Simulation summary

- Ag8Ga7TiO16 in R-3m: HSE06 cell volume V (hexagonal axes) 1168 Å³, number of formula units Z 3
- Sr2VAl3O8 in P21: PBE+U conventional cell volume 411.6 Å³, number of formula units Z 2
- HfZr2Ni4Ge4 in Immm, No. 71: PET-OMat-S (machine-learned potential) conventional cell volume (Z = 2) 333.6 Å³, volume per atom 15.16 Å³
- Ni2W2Si3Ge in P4mm: HSE06 unit cell volume (8 atoms) 103.5 Å³
- ordered Sn0.875Si0.125 in P3m1, No. 156: GFN1-xTB (tight binding) unit cell volume 260.7 Å³, number of atoms in the cell 8
- BaNb2O4 in Pbcm, No. 57: r²SCAN cell volume V (28 atoms) 400.7 Å³
- Hf4C2SbTe in P-6m2, No. 187: rev-vdW-DF2 unit cell volume 140.4 Å³, number of formula units Z 1
- ordered W0.5Mo0.5 in Cmmm, No. 65: PBEsol unit cell volume 62.07 Å³, number of atoms in the cell 4
- PdAuAgSn2 in P3m1: r²SCAN cell volume V 103.1 Å³, number of atoms in the cell 5
- InGaPSb in P2221, No. 17: MACE-MPA-0 (machine-learned potential) unit cell volume 224.3 Å³, number of formula units Z 2
- fcc Cu: PBEsol conventional cell volume (4 atoms) 45.35 Å³
- PtZn2Al in P63/mmc, No. 194: PET-OMat-S (machine-learned potential) unit-cell volume (Z = 2) 127.2 Å³